A nearest-neighbor N_O–Hᵢ pair in monoclinic HfO₂ was studied in DFT-r2SCAN, where its metastable transition level ε(4+/3+) measured from the VBM equals 0.17 eV, its metastable transition level ε(3+/2+) measured from the VBM equals 0.10 eV, its metastable transition level ε(2+/+) measured from the VBM equals 0.99 eV, its metastable transition level ε(+/0) measured from the VBM equals 0.54 eV and its metastable transition level ε(-/2-) measured from the VBM equals 2.64 eV.